Computed values

Crystal	Symmetry	Functional	Remark	Result
FePd₇	Fm3̄m	EAM (force field)	-	cell volume 459.4 Å³; number of atoms in the cell 32; volume per atom 14.36 Å³
Co₄IrGa₅	P4/mmm	r2SCAN	-	cell volume V (10 atoms) 121.1 Å³
Ag₃TeF₈	C222	LDA	doubtful: it relaxed to a cell whose proportions differ from the given one's by over 8%	unit cell volume 391.5 Å³; number of formula units Z 2; volume per atom 16.31 Å³
Cu₂OsTaO₆	R3̄	r2SCAN+U	-	unit cell volume (hexagonal axes) 322.5 Å³; number of formula units Z 3; volume per atom 10.75 Å³
CsLaCdSe₃	Cmcm	PET-MAD-S 1.6+D3(BJ) (machine-learned potential)	-	cell volume V 799.6 Å³; number of atoms in the cell 24; volume per atom 33.32 Å³
Be2Zn2Te3S	Cm	PBEsol	-	cell volume (16 atoms) 365.4 Å³
CsH₂P	Cm	r2SCAN	-	volume of the unit cell 180.2 Å³; number of formula units Z 2
beta-FeSO₄	-	PBEsol	-	unit-cell volume (Z = 4) 278.8 Å³
Ti4PtS10	C2/m	r2SCAN+rVV10	-	volume of the unit cell (Z = 2) 578.6 Å³
BiInO3	Pna21	PET-MAD-S 1.6 (machine-learned potential)	-	cell volume V (20 atoms) 282.3 Å³
Mg₂CaI₆	C2/m	HSE06+D3	-	unit cell volume 679.5 Å³; number of atoms in the cell 18
ZnIn₂Se₄	Fd3̄m	r2SCAN+rVV10	-	unit cell volume (Z = 8) 1373 Å³
Zn₂Te₃O₈	C2/c	PBEsol	-	cell volume 754.6 Å³; number of formula units Z 4
kesterite Cu₂NiGeS₄	-	PBEsol	-	volume of the conventional unit cell 275.0 Å³; number of atoms in the cell 16; volume per atom 17.19 Å³
AuH	P63mc	vdW-DF	doubtful	cell volume 54.89 Å³; number of formula units Z 2
Zr₄ZnCdC	P1̄	r2SCAN	-	unit cell volume 267.5 Å³; number of atoms in the cell 14; volume per atom 19.11 Å³